| Compound | Symmetry | System | Functional | Remark | Result |
|---|---|---|---|---|---|
| rhombohedral Ga2O3(0001) on an Ag(111) substrate | - | - | r²SCAN+rVV10 | an idealized interface; this method failed its lab check | reciprocal of the relaxed-ion interface capacitance per unit area -1.6 m²/F; extra SiO₂-equivalent thickness with electronic and lattice screening -0.5 Å |
| Sr2MgOsO6 | I4/m | - | r2SCAN meta-GGA | - | rms displacement of O along c at 298 K 0.101 Å; O RMS displacement ⊥ c at 298 K 0.096 Å |
| tetragonal Cu2Si | I4/mmm | - | r2SCAN meta-GGA | - | net magnetization 0.00 μB/atom |
| monoclinic Ba3Y2MoO9 | C2/c | - | HSE06 hybrid DFT | - | ion-clamped dielectric constant 4.25; optical refractive index 2.06; linear birefringence 0.022; sub-bandgap reflectance 0.120; electronic dipole polarizability 28.7 Å³ per formula unit |
| monoclinic KZn4(BO3)3 | P2/c | on the r2SCAN structure | G0W0 from r²SCAN, plus r²SCAN's shift by spin-orbit coupling | - | calculated band-gap energy 5.93 eV |
| La6Sb3TeSe2 | C2/m | - | r²SCAN+rVV10 | - | La-5d N(EF) per eV per La atom 0.61; La-4f N(EF) per eV per La atom 0.12; Sb-5s N(EF) per eV per Sb atom 0.002; Sb-5p N(EF) per eV per Sb atom 0.089; Te-5s N(EF) per eV per Te atom 0.004; Te-5p N(EF) per eV per Te atom 0.065 |
| monoclinic LaTaO4 | - | - | r2SCAN meta-GGA | - | compression modulus 140 GPa |
| trigonal YbZn2As2 | P-3m1 | p-type carriers | r²SCAN + spin-orbit coupling | The undoped crystal's own electrons and holes change the coefficient by 10 μV/K or more up to 10²¹ per cm³ at 300 K, up to 10²¹ at 600 K and up to 10²¹ at 900 K, and the second set's often at heavier doping and lower temperature too. Those values, of which some even have their sign reversed, hang on the overlap, and on giving electrons and holes the same relaxation time. r2SCAN can close a real gap. HSE06 gives these bands a gap of 0.55 eV; The holes are so heavy that they may hop rather than move in bands, which the calculation assumes | thermopower S with 1e+18 carriers/cm³ at 300 K -50 μV K⁻¹; thermopower S with 1e+19 carriers/cm³ at 300 K -50 μV K⁻¹; thermopower S with 1e+20 carriers/cm³ at 300 K -51 μV K⁻¹; thermopower S with 1e+21 carriers/cm³ at 300 K -54 μV K⁻¹ |
| trigonal Pb3Zr2TiO9 | P3m1 | - | r2SCAN meta-GGA | - | static dielectric constant ε0 101.0 |
| tetragonal Ca3Ga2O6 | I4/mmm | p-type carriers | r²SCAN + spin-orbit coupling | - | thermopower S with 1e+18 carriers/cm³ at 600 K 627 μV K⁻¹; thermopower S with 1e+19 carriers/cm³ at 600 K 429 μV K⁻¹; thermopower S with 1e+20 carriers/cm³ at 600 K 235 μV K⁻¹; thermopower S with 1e+21 carriers/cm³ at 600 K 99 μV K⁻¹ |
| tetragonal ZnBeTe2 | I-42d | - | HSE06+D3 | - | average volume per atom 24.2 Å³/atom |
| orthorhombic CaGdCuS3 | Cmcm | - | r2SCAN meta-GGA | - | energy above the convex hull 8 meV/atom; cohesive energy (E_coh) 5.02 eV per atom; mass per unit volume 4.71 g/cm³ |
| monoclinic Sn6CSe2 | C2/m | - | PET-OMat-S (machine-learned potential) | without LO-TO splitting | highest-frequency Γ mode without LO–TO splitting 304 cm-1 |
| HfAuZn | P-6m2 | - | HSE06 hybrid DFT | - | calculated band-gap energy 0.00 eV |
| orthorhombic WIrP | Pnma | - | r2SCAN meta-GGA | - | ε2 at 3 eV excluding the intraband (Drude) term 20; ε2 at 5 eV excluding the intraband (Drude) term 13 |
| orthorhombic MgCdO2 | Pmmn | (010) surface plane, 9.0 Å film | HSE06 hybrid DFT | - | average distance from each atom to its closest neighbor 2.166 Å; slab thickness between the outermost nuclei 6.872 Å; shortest interatomic distance d_min 2.100 Å |